Crystal & Symmetry & Case & Functional & Remark & Result \\
\hline
amorphous 54.5HfO$_2$-16.2Al$_2$O$_3$-13.6La$_2$O$_3$-15.6ZrO$_2$ (mol%) & - & - & r2SCAN+rVV10 & a learned potential made the glass & density 6.94 g/cm³ \\
Pt$_3$P$_2$S$_8$ & No. 164 & - & r2SCAN+SOC & - & valence spin splitting 0.00 meV; valence spin splitting coefficient α 0.00 eV Å; conduction spin splitting 0.00 meV; conduction spin splitting coefficient α 0.00 eV Å \\
TiV2Ga & P42/mmc & - & r²SCAN & - & net moment 0.00 μB per atom \\
Bi$_2$In$_4$S$_9$ & No. 165 & interstitial In (In$_{\mathrm{i}}$) & r2SCAN with HSE06 band edges & further charges may be stable & transition level above valence band (+3/+1) 1.42 eV; transition level below conduction band (+3/+1) 0.53 eV \\